According to r²SCAN, Pr<sub>5</sub>Si<sub>3</sub>N<sub>9</sub> (Cmce) has a density of states effective mass for electrons of 1.9 m_e, a conduction-band effective DOS at 300 K of 6.5e+19 cm^-3, an energy separation between the two lowest conduction bands of 0.00 eV, an effective hole mass of 1.2 m_e, a hole density-of-states effective mass of 1.7 m_e and an effective valence band density of states (300 K) of 5.4e+19 cm^-3.
At the r2SCAN+rVV10 level, Ba<sub>2</sub>Al (C2/m) shows a relative change in magnetic moment per unit volumetric strain, (dM/M)/(dV/V) of -0.98 and a hydrostatic bulk modulus of 13.0 GPa.
According to r²SCAN, HfSnO<sub>4</sub> (P2/c) has a magnetization M of 0.00 μB per atom.
According to r²SCAN, the (10-10) surface of MgPb3S2Se2 (R-3m) (3.6 Å film) has a surface formation energy of 0.44 J/m2.
According to r²SCAN, YbHfRh<sub>2</sub> (P4/mmm) has a ΔH<sub>f</sub> of -0.89 eV/atom.
According to r²SCAN, Ag substituting for Ir in La2Ir2Ni (C2/m) (1 in 12) has a ΔE<sub>sub</sub> of 1.20 eV.
At the r²SCAN level, Ba<sub>2</sub>CaBiO<sub>6</sub> (Fm-3m) shows an ε<sub>1</sub> at 633 nm of 2.7 and an ε″(633 nm) of 0.06.
At the HSE06 level, a (110) film of Hf3RhCu2 (about 9 Å thick ({110} on the underlying cubic axes), with Au for the outermost Cu) shows a theoretical energy gap of 0.00 eV.
At the r²SCAN level, NaAg<sub>2</sub>F<sub>4</sub> (I4<sub>1</sub>/amd) shows an interband ε<sub>2</sub> at 3 eV of 1.4 and an interband ε<sub>2</sub> at 5 eV of 0.48.
According to r²SCAN, a defect pair of a Zr substitutional on Al and a C substitutional on O in alpha-alumina (remark: C_O–Zr_Al(+4) may not be converged; the host may rearrange around C_O–Zr_Al(+4)) has a binding energy E<sub>b</sub> ((C<sub>O</sub>-Zr<sub>Al</sub>)<sup>+4</sup> formed from C<sub>O</sub><sup>+3</sup> + Zr<sub>Al</sub><sup>+1</sup>, energy cost of separating the pair) of -0.97 eV.
According to r²SCAN, the (112) face of tetragonal chromium monoboride (B termination above Cr) has a surface formation energy of 2.96 J/m2.
At the r2SCAN+rVV10 level, Ca<sub>5</sub>Al<sub>2</sub>Bi<sub>6</sub> (Pbam) shows a K/μ of 1.64, a v<sub>l</sub> of 3.32 km/s, a transverse acoustic velocity of 1.92 km/s, an average acoustic velocity of 2.14 km/s, a T<sub>Debye</sub> of 204 K and a κ<sub>L</sub>,min of 0.41 W m-1 K-1.
According to r2SCAN+rVV10, CsOsCl6 (R-3m) has a VB1–VB2 splitting in the spin channel of the VBM of 0.00 eV.
At the r2SCAN with HSE06 band edges level, a F substitutional on S in monoclinic dicopper tin trisulfide (at (0.37, 0.09, 0.12) on Wyckoff site 4a, growth optimized to form this defect) (remark: further charges may be stable) shows a defect formation energy at mid-gap of 1.41 eV.
According to r2SCAN+rVV10, LaCuSn (P6<sub>3</sub>/mmc) has a magnetization M of 0.00 μB per atom.
According to r²SCAN, Cs2Pu3RuO12 (C2/m) has a m*<sub>h</sub>,b of 1.9 m_e and a hole effective mass at 22° from the normal to the ab plane of 5.6 m_e.
According to DD-RSH-CAM, a N substitutional on S in AgAlP<sub>2</sub>S<sub>6</sub> (Fdd2) (Wyck. 16b, frac. coords. 0.02 0.24 0.5) has a (+1/-1) defect level above the top of the valence band of 0.91 eV and a (+1/-1) defect level below the bottom of the conduction band of 2.99 eV.
According to r²SCAN, CaAgAu<sub>3</sub> (Cmcm) has a spectral reflectance R(λ) at 450 nm of 54 %, a spectral reflectance R(λ) at 550 nm of 59 %, a spectral reflectance R(λ) at 633 nm of 67 % and a spectral reflectance R(λ) at 650 nm of 68 %.
According to r²SCAN, SrPd5In7 (Imm2) has a spectral extent of optical hyperbolicity of 0.00 eV and a mean imaginary dielectric constant ε₂ due to interband transitions at wavelengths of 800 to 2500 nm of 52.
At the PBEsol level, Sr<sub>2</sub>Ru<sub>4</sub>Si<sub>2</sub>AsP (Amm2) (uniaxial [010] strain of -1%) shows a mean density of states in a window of roughly ±0.2 eV centred on E<sub>F</sub> of 0.471 states/eV per atom, an E(ε) − E(0) of 1.412 meV/atom and a σ<sub>uniaxial</sub> (tensile > 0) of -2.565 GPa.
At the r²SCAN level, Y4MgIn2 (R-3m) shows a highest spin moment in any atom-centred sphere of 0.24 μB.
According to r²SCAN, MnIrP (Pnma) has a bulk modulus of 167 GPa.
At the PBEsol level, InGa<sub>4</sub>AlSb<sub>6</sub> (P3m1) shows a ΔH<sub>f</sub> of -0.09 eV/atom.
According to r2SCAN+rVV10, zinc-blende InP (F-43m) (temperature: 300, grain: 20) has a κ<sub>L</sub> along c at 300 K (r2SCAN-BTE) of 70.73 W m-1 K-1. Experiment gives it a thermal conductivity of 0.7 W/(cm K) (zincblende, 300 K).